DFT results

r²SCAN+rVV10 shifted to the HSE06 gap predicts that C5H10Br2O2 in P21/c has a refractive index at 589 nm (along b) of 1.63, a refractive index at 589 nm (at 38° from c) of 1.70 and a refractive index at 589 nm (at 25° from a) of 1.74.

r²SCAN gives the (100) surface plane of CaRh2Sn2 intermetallic in No. 129 (terminated by CaRh2Sn2 over CaRh2Sn2) a surface energy of 1.07 J/m².

r²SCAN predicts that ScTi5In2 in Amm2 has a states at the Fermi level of 0.60 per eV per atom.

r²SCAN predicts that TeSeO6 in R-3 (-1.2% uniaxial strain along [0001]) has a lowest optical phonon at the zone centre (negative if imaginary) of 236.0 cm⁻¹, a mean electronic relative permittivity of 5.308 and a long-wavelength refractive index (mean over directions) of 2.304.

r²SCAN predicts that a slab model of the (110) surface of FeCoZn intermetallic (~10 Å thick, outermost Co replaced by Rh) has a net moment of 1.35 μB per atom.

r²SCAN predicts that a (110) film of W5As4 (about 14 Å thick, with Bi for the outermost As) has a density of states within about 0.2 eV of the Fermi level of 0.476 states/eV per atom.

r²SCAN gives Nb2CuGa3 in P63/mmc a quadrupole coupling size (Cu) of 11.4 MHz, a highest NQR line (Cu) of 5.70 MHz, a field gradient Vzz (Ga) of -3.84 ×10²¹ V/m², a field gradient's asymmetry (Ga) of 0.79, a quadrupole coupling size (Ga) of 15.9 MHz and a highest NQR line (Ga) of 8.72 MHz.

r²SCAN+rVV10 predicts that a tetragonal AgAlS2(101)/cubic CaTe(100) stack has a work of separation of 0.563 J/m², a shortest distance across of 2.73 Å and an interface dipole of 1.06 eV.